First-principles data

compound  symmetry  case  method  remark  DFT-r2SCAN reaction barrier for H$_2$O dissociation starting from the free molecule and clean surface [eV]
NaPt2Cu3  P6/mmm  (10-10) surface  r2SCAN  on the NaCu side of (10−10), with the saddle 0.29 eV below the gas  0.00
Li$_3$Ni$_2$Zn$_8$  I$\bar{4}$3m, No. 217  (110) surface  r2SCAN  on (110), with the saddle 0.05 eV below the gas  0.00
C$_4$Ti$_5$V  C2/m, No. 12  (100) surface  r2SCAN  on (100), with the saddle 0.22 eV below the gas  0.00